Computed values

Task: estimate the r2SCAN+rVV10 with independent particles and r2SCAN+rVV10's gap result for AuNa₂Sb (space group Cmcm).
Answer: electronic contribution to the relative permittivity at the independent-particle level 15.32 and difference in optical absorption threshold between polarizations 0.61 eV

Task: estimate the r2SCAN result for ordered SnSb₀.₅As₀.₅ (space group R3̄m).
Answer: logarithmic moment ω_log of the Eliashberg spectral function at the r2SCAN level 11.6 meV, defect-free London length λL with the r2SCAN functional 30 nm, coherence length ξ of the defect-free superconductor calculated with the r2SCAN functional 780 nm, Fermi-surface variation of the superconducting energy gap Δ calculated with r2SCAN 22 % and twice the first moment of the Eliashberg function α²F(ω) in r2SCAN 88 meV²

Q: What does PBE give for RbLiTeO3 (space group P63)?
A: The ρ_calc is 3.62 g/cm³, the energy relative to competing phases is 75 meV per atom and the cohesive energy per atom is 3.85 eV atom⁻¹.

Task: estimate the PBE result for ordered Ta₀.₅Nb₀.₅ (space group P4/mmm).
Answer: ρ_calc 12.26 g/cm³, energy relative to competing phases 159 meV per atom, cohesive energy per atom 7.40 eV atom⁻¹ and DOS at EF 1.23 per eV per atom